Simulation summary

formula & symmetry & theory & volume of the unit cell (Z = 2) [Å³] \\
\hline
La9Al5S21 & P63 & HSE06 & 1633 \\